Computed values

Crystal & Symmetry & Theory & Result \\
\hline
CuMg$_{2}$O$_{2}$Cl$_{2}$ & I4/mmm & r2SCAN linear response & width of the magnon spectrum calculated by linear response 597 meV; Weiss constant θ from linear-response J$_{ij}$ -272 K; spin-wave velocity v$_{sw}$ from linear-response theory 192.2 km/s; molecular-field Néel point from a linear-response calculation 533 K \\
FeO$_2$Tl & R32 & r2SCAN linear response & width of the magnon spectrum calculated by linear response 172 meV; Weiss constant θ from linear-response J$_{ij}$ -1449 K; spin-wave velocity v$_{sw}$ from linear-response theory 59.4 km/s \\
lanthanum bismuth iron oxide LaBi$_{3}$Fe$_{4}$O$_{12}$ & R3c & r2SCAN linear response & width of the magnon spectrum calculated by linear response 106 meV; Weiss constant θ from linear-response J$_{ij}$ -886 K; spin-wave velocity v$_{sw}$ from linear-response theory 36.8 km/s \\
Na2CoS2 & P-4m2 & r2SCAN linear response & width of the magnon spectrum calculated by linear response 58 meV; Weiss constant θ from linear-response J$_{ij}$ -317 K; spin-wave velocity v$_{sw}$ from linear-response theory 24.7 km/s; molecular-field Néel point from a linear-response calculation 310 K \\
TiTc2O6 & P42/mnm & r2SCAN linear response & width of the magnon spectrum calculated by linear response 81 meV; spin-wave velocity v$_{sw}$ from linear-response theory 26.9 km/s \\